[r2SCAN+U] TaMoO4 (tantalum molybdenum oxide) [Cmmm]: surface oxygen vacancy formation energy = 5.56 eV